* orthorhombic Cu3Ge: PBEsol unit-cell volume (Z = 2) 98.20 Å³
* monoclinic Ag4TlTe4 (#12): r2SCAN+rVV10 volume of the conventional unit cell (18 atoms) 497.7 Å³
* orthorhombic GaTeI (#62): r2SCAN+D4 volume of the conventional unit cell (Z = 4) 425.0 Å³
* monoclinic ZnCP2 (#12): rVV10 volume of the conventional unit cell 153.1 Å³, number of atoms in the cell 8
* cubic TaHf3C (#221): SevenNet-l3i5 (machine-learned potential) unit cell volume (Z = 1) 92.72 Å³, volume per atom 18.54 Å³
* Ca2MgO3 (Immm): MACE-MPA-0 (machine-learned potential) cell volume (Z = 2) 152.5 Å³, volume per atom 12.71 Å³
* monoclinic SrSbAs2 (#12): SevenNet-l3i5 (machine-learned potential) cell volume V 465.6 Å³, number of formula units Z 4
* C2H5N3O3 (Cc): rVV10 unit cell volume (Z = 4) 429.6 Å³, volume per atom 8.262 Å³
* tetragonal SnPb3S4 (#123): LDA cell volume V (8 atoms) 195.1 Å³
* tetragonal GaZn2IrBa (#123): r2SCAN cell volume V 114.8 Å³, number of formula units Z 1
* triclinic Cu3Na3As2Se2S6 (#1): MACE-MPA-0 (machine-learned potential) unit cell volume 367.5 Å³, number of atoms in the cell 16
* rhombohedral ScSbSe2Te (#160): PBE+D3(BJ) cell volume V (hexagonal axes) 393.4 Å³, number of formula units Z 3, volume per atom 26.22 Å³
* rock-salt InP (#225): GFN1-xTB (tight binding) cell volume (Z = 4) 160.9 Å³, volume per atom 20.11 Å³
* orthorhombic In2CoY (#51): r2SCAN volume of the unit cell (Z = 4) 344.0 Å³
* monoclinic PdTi2Hf4Sb (#6): r2SCAN cell volume 154.9 Å³, number of atoms in the cell 8, volume per atom 19.37 Å³
* orthorhombic Ni2ZrSc (#65): PBEsol cell volume (8 atoms) 124.7 Å³
* tetragonal Zn3Zr2Ti (#123): r2SCAN unit cell volume 103.7 Å³, number of formula units Z 1
* tetragonal InScSr (#129): LDA volume of the unit cell 178.3 Å³, number of formula units Z 2
* InTaNi2 (P4/mmm): mBEEF cell volume (4 atoms) 59.05 Å³
* rhombohedral Zn3La2Mg3 (#160): PBEsol unit cell volume (hexagonal axes) 533.6 Å³, number of formula units Z 3
* cubic AgMo3 (#223): MACE-MPA-0 (machine-learned potential) unit-cell volume (Z = 2) 127.8 Å³, volume per atom 15.98 Å³
* FeOsO4 (P2/c): r2SCAN volume of the unit cell (12 atoms) 125.0 Å³
* monoclinic V2WZrC4 (#12): BEEF-vdW conventional cell volume (16 atoms) 165.8 Å³
* tetragonal AuMoNb2 (#123): HSE06 conventional cell volume 68.32 Å³, number of formula units Z 1, volume per atom 17.08 Å³